DFT results

According to DFT-r2SCAN, La2LuTiO6 [P21/c] has a calculated density of 7.31 g/cm³, an E_compound − E_competing phases of 27 meV atom⁻¹ and a cohesive energy Ec of 7.02 eV/atom. According to r2SCAN+rVV10, RbAg2VS4 [Ama2] has a total magnetic moment per atom of 0.0 Bohr magnetons per atom. According to DFT-r2SCAN, MnO(SO4)·H2O [C2/m] has a maximum local moment m_max of 2.03 μB, a μ_0M_s of 0.00 T and an energy change from FM to the most stable non-FM ordering of -297 meV per magnetic atom. According to SCAN, La4PbSb2 [I-42d] has a calculated band gap of 0.0 eV. At the DFT-r2SCAN level, KVO3·H2O [P21/m] shows a total magnetic moment per atom of 0.0 Bohr magnetons per atom. At the DFT-PBEsol level, K2PdC2 [P-3m1] shows a lowest zone-center optical phonon frequency (negative if imaginary) of 52.64 cm-1 and a basal-plane (⊥ c) lattice thermal conductivity at T = 300 K of 1.837 W/(m K). At the DFT-PBE level, Mg2Ag5Ga3 [R-3m] shows a calculated density of 7.21 g/cm³, a cohesive energy Ec of 2.46 eV/atom and a total DOS at the Fermi energy of 0.30 per eV per atom. At the DFT-PBEsol level, shandite-type Ni3Sn2S2 [R-3m] (+0.75% biaxial strain in the (0001) plane) shows an out-of-plane strain ε⊥ for the (0001) orientation of -0.478 %. According to DFT-PBEsol, LiPt [P-6m2] has a lowest zone-center optical phonon frequency (negative if imaginary) of 203.9 cm-1, a phonon contribution to the basal-plane electrical resistivity at 300 K of 3.240 μΩ cm, a ρph(300 K) along c of 11.57 μΩ cm, an electron-phonon coupling parameter of 0.188 and an electron mean free path at 300 K of 25.59 nm. According to DFT-r2SCAN, Bi(CO3)F [P-6m2] has a ΔHf of -1.7 eV/atom. According to DFT-r2SCAN, Na2Hg3SnBi4 [Cm] (remark: only rough, in a semimetal) has a ratio of the two largest principal plasma energies (smaller/larger) of 0.49. According to r2SCAN+rVV10, ClO2F [P-1] has a volume of 15 Å³/atom. At the DFT-HSE06 level, lakargiite (CaZrO3) shows a calculated band gap of 5.7 eV. According to r2SCAN+rVV10, NaHg2InO4 [C2/m] has a total magnetic moment per atom of 0.0 Bohr magnetons per atom. According to DFT-r2SCAN, ReCoB [Pnma] has a ΔHf of -0.2 eV/atom. At the DFT-PBEsol level, AuCu3-type LuPd3 (remark: without LO-TO splitting) shows a top zone-centre optical mode of 183 cm-1. According to r2SCAN+rVV10, CaMn2O4 [Ama2] has a calculated density of 4.80 g/cm³, an E_compound − E_competing phases of 26 meV atom⁻¹ and a cohesive energy Ec of 5.46 eV/atom. In experiments on CaMn2O4 (marokite, Pbcm), the density is 4.64 g/cm³ (single crystal). At the DFT-r2SCAN level, TaV2B2 [Pmc21] shows a volume of 11 Å³/atom. According to PET-OMat-S+D3(BJ) (machine-learned potential), cubic BAs has a mean κ_lat (T = 300 K) of 1073 W/(m K) and an isotropic average of the lattice thermal conductivity tensor at 300 K in the absence of isotopic disorder of 1207 W/(m K). Experimentally, it has a thermal conductivity of 1300 W/(m K) (cubic). At the HSE06+D3 level, Cs2MnGeCl6 [Amm2] shows a calculated smallest direct band-gap energy Eg,dir of 2.81 eV and a calculated density of 3.61 g/cm³. At the PET-MAD-S 1.6+D3(BJ) (machine-learned potential) level, a 2D sheet of WMoSe4 [Pmma] (2 layers) shows a cleavage energy Ecl of 0.5 J m⁻². At the DFT-PBE level, hexagonal close-packed Y (remark: doubtful) shows a Fermi-surface average of vF of 2.619 10⁵ m/s. According to DFT-r2SCAN, Sr3In [Fm-3m] has a ΔHf of -0.2 eV/atom. At the DFT-r2SCAN level, K3Cu3Sb2 [R-3m] shows a ΔHf of -0.3 eV/atom. At the DFT-r2SCAN level, Ba3SrAl8 [P4/mmm] shows a volume of 29 Å³/atom. At the DFT-r2SCAN level, As2P2Te [P212121] shows a volume of 29 Å³/atom. According to DFT-r2SCAN, Li3SbO3 [R-3] has a total magnetic moment per atom of 0.0 Bohr magnetons per atom. According to DFT-r2SCAN, CsLiF2 [C2/c] has an εp of occupied Cs states of -4.90 eV and an energy gap from the top of the Cs p band up to the bottom of the F p band of 2.69 eV. At the GW (G0W0@PBE) level, NaI [Fm-3m] (at 0.5 GPa) shows a calculated direct gap Eg,dir of 5.711 eV. In experiments on NaI (Fm-3m) at ambient pressure, the band gap is 5.9 eV. According to r2SCAN+D4, C12N8S2 [Cmcm] has a ΔHf of 0.4 eV/atom. At the DFT-PBEsol level, rock-salt RbH shows a conduction-band effective mass of 0.46 m_e. At the r2SCAN+U level, WMoF6 [Fm-3m] shows a maximum local moment m_max of 1.74 μB, a μ_0M_s of 0.00 T and an energy change from FM to the most stable non-FM ordering of -104 meV per magnetic atom.